According to r2SCAN+U, rhombohedral RaNi2As2O8 [R-3] has an E_above_hull of 0.0 meV/atom, a volumetric mass density of 5.92 g/cm³ and a heat of formation with spin-orbit effects included of -1.834 eV atom⁻¹.

At the r2SCAN+U level, Li2YUF8 [I-4] shows an E_above_hull of 35 meV/atom and a volumetric mass density of 5.33 g/cm³.

At the r2SCAN+U level, monoclinic Co3P4O16 [P21/c] shows an E_above_hull of 183 meV/atom and a volumetric mass density of 3.07 g/cm³.

According to r2SCAN+rVV10, triclinic Rb2AsCl3F2 [P-1] has an E_above_hull of 0.0 meV/atom, an E_coh of 3.42 eV atom⁻¹ and a volumetric mass density of 3.38 g/cm³.

According to r2SCAN+U+rVV10, monoclinic TiKCl4 [C2/c] has an E_above_hull of 44 meV/atom and a volumetric mass density of 1.99 g/cm³.

According to r2SCAN+rVV10, NdI2Br [C2/m] (remark: 4f levels left out) has an E_above_hull of 66 meV/atom, a volumetric mass density of 4.56 g/cm³ and a heat of formation with spin-orbit effects included of -1.751 eV atom⁻¹.

According to r2SCAN meta-GGA, Ti4Fe8GeSi3 [R-3m] has an E_above_hull of 25 meV/atom, an E_coh of 5.09 eV atom⁻¹ and a volumetric mass density of 7.25 g/cm³.

According to r2SCAN+rVV10, orthorhombic La2CaS4 [Pnma] has an E_above_hull of 103 meV/atom, an E_coh of 5.70 eV atom⁻¹ and a volumetric mass density of 3.96 g/cm³. Measurements on La2CaS4 (I-43d) find a density of 4.524 g/cm³.